Simulation summary

2H-silicon(0001), terminated by Si over Si by DFT-r2SCAN -> Δz of surface Si (positive away from the slab center) -0.11 Å
AuYSi(10-10) [P63/mmc, hexagonal], terminated by half a layer of Y over AuSi by DFT-r2SCAN -> Δz of surface Y (positive away from the slab center) -0.33 Å
PtBaGe(110) [P213, cubic], terminated by Ba over PtBaGe by DFT-r2SCAN -> Δz of surface Ba (positive away from the slab center) -0.23 Å
Nb5Ta(110) [Cmmm, orthorhombic], terminated by half a layer of Nb over Nb, Nb and Ta by DFT-r2SCAN -> Δz of surface Nb (positive away from the slab center) -0.42 Å
MoB3 (molybdenum triboride) [R-3m, rhombohedral], (10-11) slab, terminated by 2 B over Mo, 2 B and Mo by DFT-r2SCAN -> Δz of surface B (positive away from the slab center) -0.03 Å
beta-zirconium oxide phosphate(201), terminated by O (out of ZrO) over 2 O, OP, Zr (out of ZrO) and O by DFT-r2SCAN -> Δz of surface O (positive away from the slab center) -0.14 Å
HoPd2Sn [Fm-3m], (110) surface, ending in HoPd2Sn over HoPd2Sn by DFT-r2SCAN -> Δz of surface Ho (positive away from the slab center) 0.17 Å, Δz of surface Pd (positive away from the slab center) -0.14 Å, Δz of surface Sn (positive away from the slab center) 0.02 Å
Ti9O2N4 [P-3c1], (11-23) surface, ending in half a plane of O2N4 over 9 Ti by DFT-r2SCAN -> Δz of surface O (positive away from the slab center) -0.17 Å
InCa2LiGe2(100) [Pnma, orthorhombic], terminated by LiCa over CaIn by DFT-r2SCAN -> Δz of surface Li (positive away from the slab center) -0.17 Å, Δz of surface Ca (positive away from the slab center) -0.13 Å
Ti2Y2O5Te2(001) [I4/mmm, tetragonal], terminated by Te over Y by r2SCAN+rVV10 -> Δz of surface Te (positive away from the slab center) 0.01 Å
VB3 [R-3m], (10-14) surface, ending in B over V, B and B by DFT-r2SCAN -> Δz of surface B (positive away from the slab center) -0.12 Å
Pt2MgCaSi2(0001) [P-3m1, trigonal], terminated by half a layer of Ca over PtSi by DFT-r2SCAN -> Δz of surface Ca (positive away from the slab center) -0.39 Å
AlIrY(100) [Pnma, orthorhombic], terminated by Y over Al by DFT-r2SCAN -> Δz of surface Y (positive away from the slab center) -0.16 Å
FeScB4(010) [Pbam, orthorhombic], terminated by B over B and Sc by DFT-r2SCAN -> Δz of surface B (positive away from the slab center) -0.12 Å
TbCu4Au [F-43m], (110) surface, ending in half a plane of Cu over TbCu2Au by DFT-r2SCAN -> Δz of surface Cu (positive away from the slab center) -0.17 Å
Ti8C2N3 [C2/m], (221) surface, ending in Ti8C2N3 over Ti8C2N3 by DFT-r2SCAN -> Δz of surface C (positive away from the slab center) 0.11 Å, Δz of surface N (positive away from the slab center) 0.07 Å